With DFT-r2SCAN, we obtain for SrCa4O5 (C2/m) a unit cell volume of 289.2 Å³ and a number of formula units Z of 2.
Calculations on CsHF2 (C2/m) with SevenNet-0 (machine-learned potential) yield a volume of the conventional unit cell (8 atoms) of 194.1 Å³.
With DFT (LDA), we obtain for wurtzite CdS (P63mc) a unit cell volume of 95.93 Å³ and a number of formula units Z of 2.
With DFT-PBE, we obtain for KTaB2O6 (Pmn21) a cell volume V of 282.6 Å³ and a number of formula units Z of 2.
Calculations on KCeCdSe3 (Cmcm) with r2SCAN+rVV10 yield a conventional cell volume (24 atoms) of 716.6 Å³.
Calculations on NaNCS (R3m) with PET-MAD-S 1.6 (machine-learned potential) yield a unit cell volume (hexagonal axes, 12 atoms) of 236.1 Å³.
With DFT-PBEsol, we obtain for CdHg2ZnTe4 (R3m) a unit cell volume (hexagonal axes) of 785.8 Å³ and a number of atoms in the cell of 24.
With r2SCAN+rVV10, we obtain for P4O6 (P21/m) a unit cell volume (Z = 2) of 326.0 Å³.